Computed values

[r2SCAN] SrRhIrGa2 [I-4m2], (101) surface, ending in Ga over Ir: work function = 4.51 eV
[r2SCAN] Hf8C5N3 [R-3m], (0001) surface, ending in half a plane of Hf over CN3: work function = 3.97 eV
[r2SCAN] ZrMoN2 [Pnma], (103) surface: work function = 3.80 eV
[r2SCAN] Zr4CN [I41md], (101) surface, terminated by Zr over Zr2C, Zr and C: work function = 4.06 eV